First-principles data

We ran DFT (PBEsol) on HfZr₃S₈ [I4̄2m] and found that its conventional cell volume is 481.2 Å³ and its number of formula units Z is 2.
We ran r2SCAN+D3(BJ)-ATM on CaTlO₆I [P312] and found that its cell volume (9 atoms) is 125.9 Å³.
We ran HSE06 hybrid DFT on Ta₈Ge₃C [P422] and found that its volume of the conventional unit cell (12 atoms) is 189.2 Å³ and its volume per atom is 15.76 Å³.
We ran r2SCAN meta-GGA on BaGe₄ [I4/mmm] and found that its unit cell volume (Z = 2) is 245.7 Å³ and its volume per atom is 24.57 Å³.
When Sr₄Au₂N [I4/mmm] is calculated with r2SCAN meta-GGA, the unit cell volume is 412.7 Å³, the number of formula units Z is 2 and the volume per atom is 29.48 Å³.
When Li₄Mg₃HgAs₄ [P4̄3m] is calculated with DFT (PBEsol), the unit-cell volume is 235.7 Å³ and the number of atoms in the cell is 12.
When Ga₆NP₄As [R3] is calculated with DFT-LDA, the unit cell volume (hexagonal axes, Z = 3) is 663.2 Å³.
When Na2TaNbO6 [R3] is calculated with r2SCAN+D3(BJ), the unit cell volume (hexagonal axes) is 378.1 Å³ and the number of formula units Z is 3.
We ran DFT (PBEsol) on ScGaO₃ [Cm] and found that its unit cell volume (20 atoms) is 223.2 Å³.
We ran SevenNet-l3i5 (machine-learned potential) on In₈P₅As₃ [Pm] and found that its volume of the conventional unit cell is 442.3 Å³ and its number of formula units Z is 1.
We ran r2SCAN meta-GGA on Mg₂GeSiAs₄ [I4̄] and found that its unit cell volume is 384.3 Å³ and its number of formula units Z is 2.
We ran PET-OMAD-S (machine-learned potential) on ZrNbV₄ [Cm] and found that its volume of the conventional unit cell is 733.2 Å³ and its number of formula units Z is 8.